Computed values

- LaSc2In3 (P4/mmm): r2SCAN shear modulus 27.1 GPa, tensile modulus 71.3 GPa, negative ratio of transverse to axial strain 0.31, ρ 6.35 g/cm^3, bulk modulus of elasticity 63.3 GPa, universal elastic anisotropy index 5.1
- potassium thallium iodide K3Tl4I8 (C2/m): r2SCAN+rVV10 DOS(EF) 0.13 per eV per atom
- titanium germanide TiGe (P-6m2), on the lattice of SnGe: LDA DOS near EF (about ±0.2 eV) 1.571 states/eV per atom, ⟨vF⟩ 1.411 10⁵ m/s, spin polarization near EF -23.16 %, maximum local spin moment 0.422 Bohr magnetons
- La-Mg-Pt-Al compound LaMgPtAl (Cmc21): r2SCAN electric field gradient (EFG) Vzz at lanthanum nuclei 11.7 ×10²¹ V/m², magnitude of the La quadrupole coupling constant 58.5 MHz, frequency of the uppermost La NQR line 12.5 MHz, electric field gradient (EFG) Vzz at magnesium nuclei 1.18 ×10²¹ V/m², magnesium electric field gradient (EFG) asymmetry parameter 0.23